Calculations on a randomly mixed alloy of V$_{1.75}$Ta$_{0.25}$O$_5$ (space group C2/c) with DFT-HSE06 yield a computed band gap with spin-orbit coupling of 2.85 eV, a computed least direct gap of 3.08 eV and a computed gap bowing of 0.63 eV.
With DFT-r2SCAN, we obtain for Hf$_6$AuBi$_2$ (space group P$\bar{6}$2m) a computed band gap with spin-orbit coupling of 0.00 eV.
Calculations on MgSn$_2$Bi (space group P2$_1$/m) with DFT-HSE06 yield a computed band gap with spin-orbit coupling of 0.00 eV.
Calculations on Pu$_3$MgAu$_4$ (space group Pmmm) with DFT-r2SCAN yield a computed band gap with spin-orbit coupling of 0.00 eV.